| Compound | Symmetry | Functional | Result |
|---|---|---|---|
| Pb4S3Te | Cm | GGA-PBEsol | volume of the unit cell 534.3 Å³; number of formula units Z 2 |
| Zn5Se2Te3 | I-4m2 | PBEsol+D3(BJ) | volume of the unit cell 495.5 Å³; number of formula units Z 2; volume per atom 24.77 Å³ |
| 1T-SiTe$_2$ | - | r2SCAN+rVV10 | volume of the unit cell 83.73 Å³; number of atoms in the cell 3 |
| AgPbOBr | No. 129 | r2SCAN+rVV10 | volume of the unit cell 177.0 Å³; number of formula units Z 2 |